First-principles data

Ag2HgSnTeS3 [Cm] by r2SCAN + spin-orbit coupling (remark: The undoped crystal's own electrons and holes change the coefficient by 10 μV/K or more up to 10¹⁹ per cm³ at 300 K, up to 10²⁰ at 600 K and up to 10²⁰ at 900 K, and the second set's often at heavier doping and lower temperature too. Those values, of which some even have their sign reversed, hang on the gap, and on giving electrons and holes the same relaxation time. r2SCAN usually makes a gap too narrow. HSE06 gives these bands a gap of 0.66 eV) -> undoped Seebeck coefficient (third, 300 K) -234 μV/K, undoped Seebeck coefficient (third, 600 K) -158 μV/K, undoped Seebeck coefficient (third, 900 K) -142 μV/K
Sb2TeS2 [R3m, No. 160] by HSE06 + spin-orbit coupling -> undoped Seebeck coefficient (c, 600 K) 359 μV/K, undoped Seebeck coefficient (c, 900 K) 319 μV/K
Ca3Al2Ge2 [Immm, No. 71] by r2SCAN + spin-orbit coupling (remark: The undoped crystal's own electrons and holes change the coefficient by 10 μV/K or more up to 10²¹ per cm³ at 300 K, up to 10²¹ at 600 K and up to 10²¹ at 900 K, and the second set's often at heavier doping and lower temperature too. Those values, of which some even have their sign reversed, hang on the overlap, and on giving electrons and holes the same relaxation time. r2SCAN can close a real gap. HSE06 gives these bands no gap) -> undoped Seebeck coefficient (a, 300 K) -5 μV/K, undoped Seebeck coefficient (a, 600 K) -11 μV/K, undoped Seebeck coefficient (a, 900 K) -17 μV/K, undoped Seebeck coefficient (b, 300 K) 4 μV/K, undoped Seebeck coefficient (b, 600 K) 9 μV/K, undoped Seebeck coefficient (b, 900 K) 12 μV/K
As2SeS2 [R-3m] by HSE06 + spin-orbit coupling -> undoped Seebeck coefficient (600 K) -271 μV/K, undoped Seebeck coefficient (900 K) -167 μV/K
NiP2Se6 [C2, No. 5] by r2SCAN + spin-orbit coupling (remark: The undoped crystal's own electrons and holes change the coefficient by 10 μV/K or more up to 10¹⁸ per cm³ at 300 K, up to 10²⁰ at 600 K and up to 10²¹ at 900 K, and the second set's often at heavier doping and lower temperature too. Those values, of which some even have their sign reversed, hang on the gap, and on giving electrons and holes the same relaxation time. r2SCAN usually makes a gap too narrow. HSE06 gives these bands a gap of 0.56 eV) -> undoped Seebeck coefficient (best conducting, 300 K) 234 μV/K, undoped Seebeck coefficient (best conducting, 600 K) 75 μV/K, undoped Seebeck coefficient (best conducting, 900 K) 21 μV/K, undoped Seebeck coefficient (second, 300 K) 134 μV/K, undoped Seebeck coefficient (second, 600 K) 54 μV/K, undoped Seebeck coefficient (second, 900 K) 14 μV/K
delafossite CuTaN2 by HSE06 + spin-orbit coupling -> undoped Seebeck coefficient (a, 900 K) -117 μV/K, undoped Seebeck coefficient (c, 900 K) -128 μV/K
ordered Ag2Te0.75Se0.25 [P1, No. 1] by r2SCAN + spin-orbit coupling (remark: The undoped crystal's own electrons and holes change the coefficient by 10 μV/K or more up to 10¹⁹ per cm³ at 600 K and up to 10²⁰ at 900 K, and the second set's often at heavier doping and lower temperature too. Those values, of which some even have their sign reversed, hang on the gap, and on giving electrons and holes the same relaxation time. r2SCAN usually makes a gap too narrow. HSE06 gives these bands a gap of 0.56 eV) -> undoped Seebeck coefficient (300 K) -267 μV/K, undoped Seebeck coefficient (600 K) -148 μV/K, undoped Seebeck coefficient (900 K) -114 μV/K
SiAsS [P-1, No. 2] by HSE06 + spin-orbit coupling -> undoped Seebeck coefficient (900 K) -296 μV/K
LiSbS2 [C2/c, No. 15] by r2SCAN + spin-orbit coupling (remark: The undoped crystal's own electrons and holes change the coefficient by 10 μV/K or more up to 10¹⁸ per cm³ at 600 K and up to 10¹⁹ at 900 K, and the second set's often at heavier doping and lower temperature too. Those values hang on the gap, and on giving electrons and holes the same relaxation time. r2SCAN usually makes a gap too narrow. HSE06 gives these bands a gap of 0.92 eV) -> undoped Seebeck coefficient (600 K) -61 μV/K, undoped Seebeck coefficient (900 K) -83 μV/K
Cu2InGaTe4 [I-42m] by r2SCAN + spin-orbit coupling (remark: The undoped crystal's own electrons and holes change the coefficient by 10 μV/K or more up to 10¹⁸ per cm³ at 300 K, up to 10¹⁹ at 600 K and up to 10²⁰ at 900 K, and the second set's often at heavier doping and lower temperature too. Those values, of which some even have their sign reversed, hang on the gap, and on giving electrons and holes the same relaxation time. r2SCAN usually makes a gap too narrow. HSE06 gives these bands a gap of 0.62 eV) -> undoped Seebeck coefficient (a, 300 K) -153 μV/K, undoped Seebeck coefficient (a, 600 K) -115 μV/K, undoped Seebeck coefficient (a, 900 K) -99 μV/K, undoped Seebeck coefficient (c, 300 K) -106 μV/K, undoped Seebeck coefficient (c, 600 K) -75 μV/K, undoped Seebeck coefficient (c, 900 K) -63 μV/K
Cd2OS [Cmc2_1, No. 36] by HSE06 + spin-orbit coupling -> undoped Seebeck coefficient (a, 900 K) 23 μV/K, undoped Seebeck coefficient (b, 600 K) -810 μV/K, undoped Seebeck coefficient (b, 900 K) -557 μV/K, undoped Seebeck coefficient (c, 600 K) -892 μV/K, undoped Seebeck coefficient (c, 900 K) -610 μV/K
HfPtSi [Pnma, No. 62] by HSE06 + spin-orbit coupling -> undoped Seebeck coefficient (c, 300 K) -18 μV/K, undoped Seebeck coefficient (c, 600 K) -27 μV/K, undoped Seebeck coefficient (c, 900 K) -38 μV/K
SmAlGe [I4_1md, No. 109] by HSE06 -> undoped Seebeck coefficient (300 K) -1 μV/K, undoped Seebeck coefficient (600 K) 7 μV/K, undoped Seebeck coefficient (900 K) 9 μV/K
ordered Mg0.2Zn0.8Te [P3m1, No. 156] by r2SCAN + spin-orbit coupling -> undoped Seebeck coefficient (900 K) -623 μV/K
Y3Ag3SnS8 [R-3m, No. 166] by r2SCAN + spin-orbit coupling (remark: The undoped crystal's own electrons and holes change the coefficient by 10 μV/K or more up to 10¹⁹ per cm³ at 600 K and up to 10²⁰ at 900 K, and the second set's often at heavier doping and lower temperature too. Those values, of which some even have their sign reversed, hang on the gap, and on giving electrons and holes the same relaxation time. r2SCAN usually makes a gap too narrow. HSE06 gives these bands a gap of 1.05 eV) -> undoped Seebeck coefficient (300 K) -96 μV/K, undoped Seebeck coefficient (600 K) -48 μV/K, undoped Seebeck coefficient (900 K) -39 μV/K
Ag2Se [P2_12_12_1, No. 19] by r2SCAN + spin-orbit coupling (remark: The undoped crystal's own electrons and holes change the coefficient by 10 μV/K or more up to 10²⁰ per cm³ at 300 K, up to 10²⁰ at 600 K and up to 10²¹ at 900 K, and the second set's often at heavier doping and lower temperature too. Those values, of which some even have their sign reversed, hang on the overlap, and on giving electrons and holes the same relaxation time. r2SCAN can close a real gap. HSE06 gives these bands no gap) -> undoped Seebeck coefficient (a, 300 K) 52 μV/K, undoped Seebeck coefficient (a, 600 K) 25 μV/K, undoped Seebeck coefficient (a, 900 K) 1 μV/K, undoped Seebeck coefficient (b, 300 K) -67 μV/K, undoped Seebeck coefficient (b, 600 K) -52 μV/K, undoped Seebeck coefficient (b, 900 K) -40 μV/K
AgInTeSe [I2_12_12_1, No. 24] by r2SCAN + spin-orbit coupling (remark: The undoped crystal's own electrons and holes change the coefficient by 10 μV/K or more up to 10¹⁸ per cm³ at 600 K and up to 10¹⁹ at 900 K, and the second set's often at heavier doping and lower temperature too. Those values, of which some even have their sign reversed, hang on the gap, and on giving electrons and holes the same relaxation time. r2SCAN usually makes a gap too narrow. HSE06 gives these bands a gap of 0.81 eV) -> undoped Seebeck coefficient (300 K) -512 μV/K, undoped Seebeck coefficient (600 K) -256 μV/K, undoped Seebeck coefficient (900 K) -174 μV/K
Tl2ZrS3 [P2_1/m, No. 11] by r2SCAN + spin-orbit coupling (remark: The undoped crystal's own electrons and holes change the coefficient by 10 μV/K or more up to 10¹⁸ per cm³ at 900 K, and the second set's often at heavier doping and lower temperature too. Those values hang on the gap, and on giving electrons and holes the same relaxation time. r2SCAN usually makes a gap too narrow. HSE06 gives these bands a gap of 1.31 eV) -> undoped Seebeck coefficient (600 K) 383 μV/K, undoped Seebeck coefficient (900 K) 240 μV/K
SrCuP [P6_3/mmc, No. 194] by r2SCAN + spin-orbit coupling (remark: The undoped crystal's own electrons and holes change the coefficient by 10 μV/K or more up to 10²⁰ per cm³ at 300 K, up to 10²⁰ at 600 K and up to 10²⁰ at 900 K, and the second set's often at heavier doping and lower temperature too. Those values hang on the overlap, and on giving electrons and holes the same relaxation time. r2SCAN can close a real gap. HSE06 gives these bands a gap of 0.35 eV) -> undoped Seebeck coefficient (300 K) 3 μV/K, undoped Seebeck coefficient (600 K) 13 μV/K, undoped Seebeck coefficient (900 K) 17 μV/K
CdAsP [I212121] by r2SCAN + spin-orbit coupling (remark: The undoped crystal's own electrons and holes change the coefficient by 10 μV/K or more up to 10¹⁸ per cm³ at 900 K, and the second set's often at heavier doping and lower temperature too. Those values hang on the gap, and on giving electrons and holes the same relaxation time. r2SCAN usually makes a gap too narrow. HSE06 gives these bands a gap of 1.16 eV) -> undoped Seebeck coefficient (600 K) -293 μV/K, undoped Seebeck coefficient (900 K) -218 μV/K
BTe [R-3m, No. 166] by r2SCAN + spin-orbit coupling -> undoped Seebeck coefficient (a, 900 K) -322 μV/K, undoped Seebeck coefficient (c, 900 K) 541 μV/K
CuHg2GaS4 [I-4, No. 82] by HSE06 + spin-orbit coupling -> undoped Seebeck coefficient (600 K) -584 μV/K, undoped Seebeck coefficient (900 K) -372 μV/K
Cu3TaSe3S [R3m, No. 160] by r2SCAN + spin-orbit coupling -> undoped Seebeck coefficient (a, 900 K) 106 μV/K, undoped Seebeck coefficient (c, 900 K) 200 μV/K
ordered CdTe0.75S0.25 [Pmm2, No. 25] by r2SCAN + spin-orbit coupling (remark: The undoped crystal's own electrons and holes change the coefficient by 10 μV/K or more up to 10¹⁸ per cm³ at 900 K, and the second set's often at heavier doping and lower temperature too. Those values hang on the gap, and on giving electrons and holes the same relaxation time. r2SCAN usually makes a gap too narrow. HSE06 gives these bands a gap of 1.15 eV) -> undoped Seebeck coefficient (a, 600 K) -204 μV/K, undoped Seebeck coefficient (a, 900 K) -153 μV/K, undoped Seebeck coefficient (b, 600 K) -684 μV/K, undoped Seebeck coefficient (b, 900 K) -462 μV/K, undoped Seebeck coefficient (c, 600 K) -547 μV/K, undoped Seebeck coefficient (c, 900 K) -366 μV/K
SnO [Pmn2_1, No. 31] by r2SCAN + spin-orbit coupling -> undoped Seebeck coefficient (900 K) -388 μV/K
LiBaGe2 [Pnma, No. 62] by r2SCAN + spin-orbit coupling (remark: The undoped crystal's own electrons and holes change the coefficient by 10 μV/K or more up to 10²¹ per cm³ at 300 K, up to 10²¹ at 600 K and up to 10²¹ at 900 K, and the second set's often at heavier doping and lower temperature too. Those values hang on the overlap, and on giving electrons and holes the same relaxation time. r2SCAN can close a real gap. HSE06 gives these bands no gap) -> undoped Seebeck coefficient (300 K) 1 μV/K, undoped Seebeck coefficient (600 K) 2 μV/K, undoped Seebeck coefficient (900 K) 4 μV/K
Zr2FePdBi2 [I-42d, No. 122] by r2SCAN + spin-orbit coupling (remark: The undoped crystal's own electrons and holes change the coefficient by 10 μV/K or more up to 10¹⁸ per cm³ at 600 K and up to 10¹⁹ at 900 K, and the second set's often at heavier doping and lower temperature too. Those values, of which some even have their sign reversed, hang on the gap, and on giving electrons and holes the same relaxation time. HSE06 gives these bands a gap of 1.00 eV) -> undoped Seebeck coefficient (a, 600 K) -32 μV/K, undoped Seebeck coefficient (a, 900 K) -25 μV/K, undoped Seebeck coefficient (c, 600 K) -556 μV/K, undoped Seebeck coefficient (c, 900 K) -384 μV/K
C8HCsN4O2 [P-1, No. 2] by r2SCAN + spin-orbit coupling -> undoped Seebeck coefficient (900 K) 875 μV/K
BiAsTe3 [P2_1/m, No. 11] by HSE06 + spin-orbit coupling -> undoped Seebeck coefficient (300 K) -97 μV/K, undoped Seebeck coefficient (600 K) -95 μV/K, undoped Seebeck coefficient (900 K) -84 μV/K
PdSb2S4 [P2_1/c, No. 14] by r2SCAN + spin-orbit coupling (remark: The undoped crystal's own electrons and holes change the coefficient by 10 μV/K or more up to 10¹⁹ per cm³ at 900 K, and the second set's often at heavier doping and lower temperature too. Those values hang on the gap, and on giving electrons and holes the same relaxation time. r2SCAN usually makes a gap too narrow. HSE06 gives these bands a gap of 1.40 eV) -> undoped Seebeck coefficient (600 K) 140 μV/K, undoped Seebeck coefficient (900 K) 94 μV/K
YMgCuP2 [P3m1, No. 156] by HSE06 + spin-orbit coupling -> undoped Seebeck coefficient (a, 600 K) 177 μV/K, undoped Seebeck coefficient (a, 900 K) 95 μV/K, undoped Seebeck coefficient (c, 600 K) -129 μV/K, undoped Seebeck coefficient (c, 900 K) -43 μV/K
Sb3AsS6 [Pmc2_1, No. 26] by r2SCAN + spin-orbit coupling (remark: The undoped crystal's own electrons and holes change the coefficient by 10 μV/K or more up to 10¹⁸ per cm³ at 900 K, and the second set's often at heavier doping and lower temperature too. Those values hang on the gap, and on giving electrons and holes the same relaxation time. r2SCAN usually makes a gap too narrow. HSE06 gives these bands a gap of 1.42 eV) -> undoped Seebeck coefficient (a, 600 K) -630 μV/K, undoped Seebeck coefficient (a, 900 K) -431 μV/K, undoped Seebeck coefficient (b, 600 K) -342 μV/K, undoped Seebeck coefficient (b, 900 K) -186 μV/K, undoped Seebeck coefficient (c, 900 K) -144 μV/K